compound	space group	experimental value	functional	remark	result
cubic perovskite calcium titanate	-	CaTiO3 (perovskite, Pnma): density 4 g/cm³ (approximate)	DFT-r2SCAN	-	density 3.95 g/cm³; energy above competing phases 66 meV/atom; cohesive energy 6.44 eV/atom
Ti6CN2	C2/m	-	DFT-r2SCAN	-	density 4.71 g/cm³; energy above competing phases 26 meV/atom; cohesive energy 6.24 eV/atom; states at Fermi level 0.44 per eV per atom
BiMoO3	Fd-3m	-	r²SCAN+rVV10	-	density 8.41 g/cm³; energy above competing phases 156 meV/atom; cohesive energy 5.04 eV/atom; states at Fermi level 0.18 per eV per atom
ZnNi4O8	R-3m	-	r²SCAN+U	-	density 5.20 g/cm³; energy above competing phases 89 meV/atom
YAl2C2	P-3m1	-	DFT-r2SCAN	-	density 4.33 g/cm³; energy above competing phases 38 meV/atom; cohesive energy 5.73 eV/atom; states at Fermi level 0.19 per eV per atom
KSbSeTe	R3m	-	DFT-HSE06	-	density 4.725 g/cm³; mean distance to the nearest neighbour 3.047 Å; lattice constant a 4.317 Å; lattice constant c 24.00 Å; mean distance from the Sb site to its 6 nearest neighbours 2.984 Å
NbMnP	Pnma	-	DFT-PBEsol	-	density 7.76 g/cm³; energy above competing phases -49 meV/atom; states at Fermi level 0.72 per eV per atom
a-In-Al-Ga-Si-O (cation ratio In:Al:Ga:Si = 53:30:11:6)	-	-	r²SCAN+rVV10	a learned potential made the glass	density 5.49 g/cm³